[revTPSS] Ta5Ga2Si (No. 140): conventional cell volume = 512.3 Å³, number of formula units Z = 4
[rev-vdW-DF2] TeSe2 (No. 5): conventional cell volume (6 atoms) = 167.6 Å³
[r2SCAN] LaCuIn3 (No. 107): conventional cell volume = 239.3 Å³, number of atoms in the cell = 10
[r2SCAN+U] Mg3NiO4 (No. 65): conventional cell volume = 147.8 Å³, number of atoms in the cell = 16, volume per atom = 9.240 Å³
[SevenNet-l3i5 (machine-learned potential)] Zr2FeZn (P4/mmm) (remark: doubtful: it relaxed to a cell whose proportions differ from the given one's by over 8%): conventional cell volume = 70.06 Å³, number of atoms in the cell = 4
[PBEsol] aluminium antimonide (No. 166) (remark: doubtful: the k-mesh, or the interpolation on it, may be too coarse): conventional cell volume (hexagonal axes) = 134.0 Å³, number of atoms in the cell = 6
[SevenNet-l3i5 (machine-learned potential)] RbMgInF4 (No. 107): conventional cell volume (14 atoms) = 242.9 Å³
[PBE] Lu3ScAu4Sn4 (P-43m): conventional cell volume (12 atoms) = 290.6 Å³
[r2SCAN] HfTcBeB (No. 38): conventional cell volume (Z = 2) = 93.68 Å³
[r2SCAN] Zn2AlPN4 (I-4): conventional cell volume (16 atoms) = 165.8 Å³
[LDA] SnSb2Se2Te2 (No. 160): conventional cell volume (hexagonal axes) = 606.8 Å³, number of atoms in the cell = 21
[PBE] MnFeP8 (No. 9): conventional cell volume (40 atoms) = 592.0 Å³
[PET-MAD-S 1.6 (machine-learned potential)] barium fluosilicate (No. 225): conventional cell volume = 631.3 Å³, number of atoms in the cell = 32
[r2SCAN] Mg3TaO2N2 (R-3m): conventional cell volume (hexagonal axes) = 236.2 Å³, number of atoms in the cell = 24
[PBEsol] Ca2Sc3O6 (No. 12): conventional cell volume = 277.2 Å³, number of atoms in the cell = 22
[MACE-MPA-0 (machine-learned potential)] Mn2HgCd (No. 225): conventional cell volume = 286.7 Å³, number of formula units Z = 4
[r2SCAN] Co2PdNi2 (R-3m): conventional cell volume (hexagonal axes, 15 atoms) = 174.7 Å³
[r2SCAN] LiIn3 (I4/mmm): conventional cell volume = 183.9 Å³, number of formula units Z = 2, volume per atom = 22.99 Å³
[LDA] Mg2SSe (No. 156): conventional cell volume = 93.97 Å³, number of formula units Z = 1, volume per atom = 23.49 Å³
[PBEsol] Mn2Co3Pt2Ni (I-4m2): conventional cell volume (Z = 2) = 188.6 Å³
[optB88-vdW] 1T-hafnium(IV) selenide (No. 164): conventional cell volume (3 atoms) = 76.41 Å³, volume per atom = 25.47 Å³
[r2SCAN] HfTi2TaNbC4N (Imm2): conventional cell volume (20 atoms) = 218.8 Å³, volume per atom = 10.94 Å³
[r2SCAN+rVV10] Zr5Sn3Si (P63/mcm): conventional cell volume (Z = 2) = 379.4 Å³, volume per atom = 21.08 Å³
[WC] BaZnCdO3 (Imm2): conventional cell volume = 175.8 Å³, number of atoms in the cell = 12, volume per atom = 14.65 Å³
[r2SCAN] W3Ni (No. 223): conventional cell volume = 117.4 Å³, number of atoms in the cell = 8, volume per atom = 14.68 Å³
[AM05] Nb3S (No. 223): conventional cell volume (8 atoms) = 125.8 Å³
[r2SCAN] BaSrMg4Ag6 (No. 191): conventional cell volume = 280.3 Å³, number of formula units Z = 1, volume per atom = 23.36 Å³
[HISS] Na4Ni3Pd3 (No. 8) (remark: doubtful: the cell isn't fully relaxed): conventional cell volume = 402.7 Å³, number of atoms in the cell = 20, volume per atom = 20.14 Å³
[r2SCAN] MnIrCoAl (No. 216): conventional cell volume (16 atoms) = 203.2 Å³, volume per atom = 12.70 Å³
[r2SCAN] HfNiAuAl (No. 164): conventional cell volume (Z = 2) = 129.3 Å³
[r2SCAN+rVV10] CuHgPS4 (No. 7): conventional cell volume (Z = 2) = 282.4 Å³
[SevenNet-l3i5 (machine-learned potential)] MgZn2O3 (No. 164): conventional cell volume (6 atoms) = 60.02 Å³